Computed values

1. LiAgAl₂Se₄ [I-4]: HISS theoretical band gap Eg 3.66 eV